Computed values

PBEsol gives orthorhombic K₂PtS₂ [Immm] a lowest optical phonon at the zone centre (negative if imaginary) of 87.83 cm⁻¹, a mean lattice thermal conductivity at 300 K of 3.466 W/(m K) and a mean lattice thermal conductivity at 300 K with a single isotope of each element of 3.495 W/(m K).
r2SCAN gives a (01-15)-oriented surface of rhombohedral RbGa₇ [R-3m] a work function of 3.77 eV.
LDA gives orthorhombic Pb₃ZnSSe₃ [Amm2] (remark: doubtful: the gap is so narrow that the bands may be inverted) a hole mass (harmonic mean over directions) of 0.123 m_e.
r2SCAN predicts that orthorhombic Y₃Co₂Si₇ [Amm2] has a mean interband ε2 from 800 to 2500 nm of 29.
r²SCAN+rVV10 shifted to the HSE06 gap gives orthorhombic LaAgSnSe₃ [Cmcm] a theoretical onset above band gap of 0.52 eV, an onset of direct absorption at 10 per μm of 2.42 eV, a direct absorption at 589 nm of 0.00 per μm and an efficiency of an ideal solar cell 0.5 μm thick by direct absorption of 13.4 %.
PBEsol+DMFT gives hexagonal ScNb₂B₆ [P6/mmm] a largest lasting moment of a d shell in the paramagnet of 0.087 μB, a largest instantaneous moment of a d shell of 1.674 μB and a mass enhancement of the quasiparticles of 1.047.
r2SCAN predicts that orthorhombic HoPtGe₂ [Immm] (remark: 4f levels left out) has a theoretical band gap of 0.00 eV.
r2SCAN predicts that hexagonal HoPt₂In [P6₃/mmc] has a states at the Fermi level of 0.54 per eV per atom.
r²SCAN+rVV10 shifted to the HSE06 gap gives triclinic C₁₆H₁₀Cl₄O₆Zn [P-1] a refractive index at 589 nm (at 28° from a) of 1.70, a refractive index at 589 nm (at 32° from c) of 1.78 and a refractive index at 589 nm (at 47° from b) of 1.91.
r2SCAN predicts that orthorhombic Ca₃SeS₂ [Immm] has a strongest infrared line of 221 cm-1, a strongest infrared line's intensity of 765 km/mol, a total infrared intensity of 2406 km/mol and a highest polar longitudinal frequency of 329 cm-1.
r2SCAN gives tetragonal SrB₂S₄ [I4/m] a hole mass (in the ab plane) of 1.2 m_e and a hole mass (along c) of 1.0 m_e.
r²SCAN+SOC gives a gallium-on-tin substitution in monoclinic Ca₃Pd₄Sn₂ [C2/m] (1 of 8 replaced) a density of states within about 0.4 eV of the Fermi level of 0.425 states/eV per atom.
r2SCAN predicts that the (001) surface of V11Fe [Immm] (12.4 Å film) has a work function of 4.88 eV.
HSE06 predicts that Cu3Mg3(AsO4)4 [P21/c] has a sizes of the largest moments within atomic spheres (Cu) of 0.77 μB.
r²SCAN+rVV10 gives β-TeO₃ (01-12)/cubic LiCl (100) a work of separation of 0.891 J/m², a shortest distance across of 1.95 Å and an interface dipole of 1.30 eV.
r2SCAN gives hexagonal LaCo₃Cu₂ [P6/mmm] a theoretical band gap of 0.00 eV.
PET-OMAD-S+D3(BJ) (machine-learned potential) gives monoclinic carbon dioxide (CO₂) [C2/c] a lowest optical phonon at the zone centre (negative if imaginary) of -47.03 cm⁻¹.
r2SCAN predicts that ScMn6Si6 [P6/mmm] has a net moment of 0.00 μB/atom.
r2SCAN gives a single iron impurity atom in half-Heusler ZrNiBi (remark: it replaces Bi) a heat of solution at saturation of -1.28 eV, a change of volume of -9.0 Å³ per solute atom and a solute moment of 2.3 μB.
r2SCAN gives the (011) surface of Ba3Hf5O13 [Pmma] a surface energy of 1.12 J/m2.
HSE06 gives Hf on Ga's site next to interstitial O in β-Ga2O3 [C2/m] a transition level above valence band (+2/+1) of 0.89 eV, a transition level below conduction band (+2/+1) of 3.30 eV, a transition level above valence band (+1/-1) of 2.43 eV and a transition level below conduction band (+1/-1) of 1.75 eV.
r2SCAN gives trigonal Ti₂Ru₄Ga₃ [P-3m1] a field gradient Vzz (Ti) of 1.82 ×10²¹ V/m², a field gradient's asymmetry (Ti) of 0.00, a quadrupole coupling size (Ti) of 10.9 MHz and a highest NQR line (Ti) of 2.33 MHz.
r²SCAN+rVV10 predicts that La10Al5Br4 [I4/mcm] has a permittivity at 633 nm (ε1) of -0.27 and a permittivity at 633 nm (ε2) of 17.
r2SCAN gives monoclinic Sc₄GaPSe₂ [P2/m] a plasma frequency of 2.58 eV, a rms Fermi velocity of 4.69 ×10⁵ m/s, a resistivity times mean free path of 36.1 ×10⁻¹⁶ Ω m², a lowest plasma frequency of 2.41 eV, a highest plasma frequency of 2.81 eV and a resistivity times mean free path along best axis of 33.5 ×10⁻¹⁶ Ω m².